Simulation summary

TiSbTe4 in C2/m by r²SCAN+rVV10 → plasma energy 3.08 eV, RMS Fermi velocity 4.54 ×10⁵ m/s, interconnect figure of merit ρλ 25.5 ×10⁻¹⁶ Ω m², smallest intraband plasma frequency 2.37 eV, largest principal plasma frequency 3.94 eV, ρλ product along the best axis 16.1 ×10⁻¹⁶ Ω m²
Zr10GeSb6 in P-31m by r2SCAN meta-GGA → plasma energy 2.25 eV, RMS Fermi velocity 2.63 ×10⁵ m/s, interconnect figure of merit ρλ 29.9 ×10⁻¹⁶ Ω m², smallest intraband plasma frequency 1.95 eV, largest principal plasma frequency 2.75 eV, ρλ product along the best axis 21.8 ×10⁻¹⁶ Ω m²
Pt3La2GeSi4 in P-4m2 by r2SCAN meta-GGA → plasma energy 3.85 eV, RMS Fermi velocity 5.67 ×10⁵ m/s, interconnect figure of merit ρλ 20.3 ×10⁻¹⁶ Ω m², smallest intraband plasma frequency 2.53 eV, largest principal plasma frequency 4.37 eV, ρλ product along the best axis 16.5 ×10⁻¹⁶ Ω m²
Pd3Y2Ge5 in Ibam by r2SCAN meta-GGA → plasma energy 3.06 eV, RMS Fermi velocity 4.52 ×10⁵ m/s, interconnect figure of merit ρλ 26.6 ×10⁻¹⁶ Ω m², smallest intraband plasma frequency 2.35 eV, largest principal plasma frequency 3.37 eV, ρλ product along the best axis 22.3 ×10⁻¹⁶ Ω m²
Ba8Pd2PtIn in P2/m by r2SCAN meta-GGA → plasma energy 1.74 eV, RMS Fermi velocity 3.09 ×10⁵ m/s, interconnect figure of merit ρλ 53.1 ×10⁻¹⁶ Ω m², smallest intraband plasma frequency 1.50 eV, largest principal plasma frequency 1.86 eV, ρλ product along the best axis 47.5 ×10⁻¹⁶ Ω m²
Mn6TiSi6 in P6/mmm by r2SCAN meta-GGA → plasma energy 1.69 eV, RMS Fermi velocity 2.19 ×10⁵ m/s, interconnect figure of merit ρλ 40.6 ×10⁻¹⁶ Ω m², smallest intraband plasma frequency 1.67 eV, largest principal plasma frequency 1.72 eV, ρλ product along the best axis 39.5 ×10⁻¹⁶ Ω m²
NiIn6 in P4/mmm by r2SCAN meta-GGA → plasma energy 7.35 eV, RMS Fermi velocity 10.1 ×10⁵ m/s, interconnect figure of merit ρλ 9.74 ×10⁻¹⁶ Ω m², smallest intraband plasma frequency 6.98 eV, largest principal plasma frequency 7.53 eV, ρλ product along the best axis 9.41 ×10⁻¹⁶ Ω m²
Ga12AuLa4 in Im-3m by r2SCAN meta-GGA → plasma energy 3.92 eV, RMS Fermi velocity 6.12 ×10⁵ m/s, interconnect figure of merit ρλ 21.3 ×10⁻¹⁶ Ω m²
Sn2RhNiBa in I-4m2 by r2SCAN meta-GGA → plasma energy 4.27 eV, RMS Fermi velocity 4.88 ×10⁵ m/s, interconnect figure of merit ρλ 14.2 ×10⁻¹⁶ Ω m², smallest intraband plasma frequency 3.66 eV, largest principal plasma frequency 4.54 eV, ρλ product along the best axis 11.7 ×10⁻¹⁶ Ω m²
AlInPd2Ti2 in P-6m2 by r2SCAN meta-GGA → plasma energy 2.38 eV, RMS Fermi velocity 2.32 ×10⁵ m/s, interconnect figure of merit ρλ 22.5 ×10⁻¹⁶ Ω m², smallest intraband plasma frequency 2.21 eV, largest principal plasma frequency 2.71 eV, ρλ product along the best axis 17.4 ×10⁻¹⁶ Ω m²
Sr2Ge2Sb in P4/mbm by r²SCAN+rVV10 → plasma energy 3.48 eV, RMS Fermi velocity 7.19 ×10⁵ m/s, interconnect figure of merit ρλ 30.2 ×10⁻¹⁶ Ω m², smallest intraband plasma frequency 3.31 eV, largest principal plasma frequency 3.80 eV, ρλ product along the best axis 22.1 ×10⁻¹⁶ Ω m²
ZnAu2Ca3 in Pnma by r2SCAN meta-GGA → plasma energy 2.81 eV, RMS Fermi velocity 3.55 ×10⁵ m/s, interconnect figure of merit ρλ 24.7 ×10⁻¹⁶ Ω m², smallest intraband plasma frequency 2.11 eV, largest principal plasma frequency 3.45 eV, ρλ product along the best axis 17.8 ×10⁻¹⁶ Ω m²
SrCuMnSe3 in P21/m by r2SCAN meta-GGA → plasma energy 1.30 eV, RMS Fermi velocity 1.78 ×10⁵ m/s, interconnect figure of merit ρλ 58.1 ×10⁻¹⁶ Ω m², smallest intraband plasma frequency 1.01 eV, largest principal plasma frequency 1.57 eV, ρλ product along the best axis 48.1 ×10⁻¹⁶ Ω m²
CaIrGaAl in Cmc21 by r2SCAN meta-GGA → plasma energy 4.68 eV, RMS Fermi velocity 6.04 ×10⁵ m/s, interconnect figure of merit ρλ 14.5 ×10⁻¹⁶ Ω m², smallest intraband plasma frequency 2.46 eV, largest principal plasma frequency 5.57 eV, ρλ product along the best axis 10.9 ×10⁻¹⁶ Ω m²
ZrPd9Bi2 in P4/mmm by r2SCAN meta-GGA → plasma energy 3.07 eV, RMS Fermi velocity 3.05 ×10⁵ m/s, interconnect figure of merit ρλ 17.7 ×10⁻¹⁶ Ω m², smallest intraband plasma frequency 2.41 eV, largest principal plasma frequency 3.36 eV, ρλ product along the best axis 15.0 ×10⁻¹⁶ Ω m²
AuRu3Y4 in P4/mmm by r2SCAN meta-GGA → plasma energy 4.57 eV, RMS Fermi velocity 5.67 ×10⁵ m/s, interconnect figure of merit ρλ 14.7 ×10⁻¹⁶ Ω m², smallest intraband plasma frequency 4.55 eV, largest principal plasma frequency 4.62 eV, ρλ product along the best axis 14.4 ×10⁻¹⁶ Ω m²